Simulation summary

LiCuAlGaSe4 (Ama2) by PET-OMAD-S (machine-learned potential) -> unit cell volume (Z = 4) 698.9 Å³, volume per atom 21.84 Å³